{"formula": "orthorhombic Sc3CrB7", "sg": "Cmcm", "xc": "DFT (r2SCAN)", "states at the Fermi level per eV per atom of its element (Sc 3d)": 0.33, "states at the Fermi level per eV per atom of its element (Cr 3d)": 0.45, "states at the Fermi level per eV per atom of its element (B 2p)": 0.070}
{"formula": "trigonal ordered Hf0.5Ti0.5Sb0.5P0.5", "sg": "P-3m1", "xc": "DFT (r2SCAN)", "states at the Fermi level per eV per atom of its element (Hf 5d)": 0.53, "states at the Fermi level per eV per atom of its element (Ti 3d)": 0.48, "states at the Fermi level per eV per atom of its element (Sb 5s)": 0.006, "states at the Fermi level per eV per atom of its element (Sb 5p)": 0.053, "states at the Fermi level per eV per atom of its element (P 3p)": 0.024}
{"formula": "tetragonal Ni2CoAl", "sg": "I4/mmm", "xc": "DFT (r2SCAN)", "states at the Fermi level per eV per atom of its element (Ni 3d)": 0.28, "states at the Fermi level per eV per atom of its element (Co 3d)": 0.57, "states at the Fermi level per eV per atom of its element (Al 3p)": 0.21}
{"formula": "cubic Ca6SbO8", "sg": "Fm-3m", "xc": "DFT (r2SCAN)", "states at the Fermi level per eV per atom of its element (Ca 3d)": 0.049, "states at the Fermi level per eV per atom of its element (Sb 5s)": 0.82, "states at the Fermi level per eV per atom of its element (Sb 5p)": 0.004, "states at the Fermi level per eV per atom of its element (O 2p)": 0.13}
{"formula": "rhombohedral Sc4NiZn2Ga", "sg": "R-3m", "xc": "DFT (r2SCAN)", "states at the Fermi level per eV per atom of its element (Sc 3d)": 0.76, "states at the Fermi level per eV per atom of its element (Ni 3d)": 0.47, "states at the Fermi level per eV per atom of its element (Zn 3d)": 0.015, "states at the Fermi level per eV per atom of its element (Ga 4s)": 0.008, "states at the Fermi level per eV per atom of its element (Ga 4p)": 0.26}
{"formula": "orthorhombic Zr3NiN", "sg": "Cmcm", "xc": "DFT (r2SCAN)", "states at the Fermi level per eV per atom of its element (Zr 4d)": 0.54, "states at the Fermi level per eV per atom of its element (Ni 3d)": 0.39, "states at the Fermi level per eV per atom of its element (N 2p)": 0.052}
{"formula": "tetragonal La2Rh5Cu2In", "sg": "P4/mbm", "xc": "DFT (r2SCAN)", "states at the Fermi level per eV per atom of its element (La 5d)": 0.21, "states at the Fermi level per eV per atom of its element (La 4f)": 0.045, "states at the Fermi level per eV per atom of its element (Rh 4d)": 1.05, "states at the Fermi level per eV per atom of its element (Cu 3d)": 0.41, "states at the Fermi level per eV per atom of its element (In 5s)": 0.062, "states at the Fermi level per eV per atom of its element (In 5p)": 0.32}
{"formula": "orthorhombic Ba3Ag2Zn9", "sg": "Immm", "xc": "DFT (r2SCAN)", "states at the Fermi level per eV per atom of its element (Ba 5d)": 1.09, "states at the Fermi level per eV per atom of its element (Ag 4d)": 0.042, "states at the Fermi level per eV per atom of its element (Zn 3d)": 0.007}